{"compound": "LiCu₅I₆", "space_group": "C2", "method": "an independent-particle absorption spectrum (r2SCAN, shifted to HSE06's gap)", "computed absorption onset relative to the band gap [eV]": 0.04, "birefringence value (Δn) at λ = 589 nm": 0.003, "index of refraction n for 589 nm light": 2.30}
{"compound": "In₂SnSe₃", "space_group": "P3m1", "method": "an independent-particle absorption spectrum (r2SCAN+rVV10, shifted to HSE06's gap)", "computed absorption onset relative to the band gap [eV]": 0.05, "birefringence value (Δn) at λ = 589 nm": 0.001, "index of refraction n for 589 nm light": 3.35}
{"compound": "Zn3Ga2Te4", "space_group": "Pmm2", "method": "an independent-particle absorption spectrum (r2SCAN+rVV10, shifted to HSE06's gap)", "computed absorption onset relative to the band gap [eV]": 0.48, "birefringence value (Δn) at λ = 589 nm": 0.281, "index of refraction n for 589 nm light": 3.52}